First-principles data

Calculations on Zn3Co4Ta in I4/mmm with r2SCAN meta-GGA yield a DOS at EF with SOC of 0.37 per eV per atom and a cohesive energy Ec including the spin-orbit interaction of 3.88 eV/atom.

Calculations on Ga6PtNi in C2/m with r2SCAN meta-GGA yield a DOS at EF with SOC of 0.35 per eV per atom.

Calculations on NaBi6O20As4 in P-1 with r2SCAN meta-GGA yield a DOS at EF with SOC of 0.32 per eV per atom.

Calculations on K3Mn2I8 in R-3m with r2SCAN+U+rVV10 yield a DOS at EF with SOC of 0.42 per eV per atom.

With r2SCAN+rVV10, we obtain for SnInSe2 in R-3m a DOS at EF with SOC of 0.46 per eV per atom.

Calculations on AuCu3-type Pd3Yb with r2SCAN meta-GGA yield a DOS at EF with SOC of 1.72 per eV per atom.

With r2SCAN meta-GGA, we obtain for AuCo2S4 in Fd-3m a DOS at EF with SOC of 0.47 per eV per atom.

With r2SCAN+rVV10, we obtain for IrMnSe4 in P2/m a DOS at EF with SOC of 0.37 per eV per atom.

With r2SCAN meta-GGA, we obtain for IrTaCa in P4/nmm a DOS at EF with SOC of 0.70 per eV per atom and a cohesive energy Ec including the spin-orbit interaction of 5.83 eV/atom.

Calculations on Pd6CrSb in P4/mmm with r2SCAN meta-GGA yield a DOS at EF with SOC of 0.68 per eV per atom.

With r2SCAN meta-GGA, we obtain for Sn3AgY3 in C2/m a DOS at EF with SOC of 0.49 per eV per atom.

With r2SCAN meta-GGA, we obtain for RhMn4Ta5 in P4/mmm a DOS at EF with SOC of 0.37 per eV per atom and a cohesive energy Ec including the spin-orbit interaction of 5.75 eV/atom.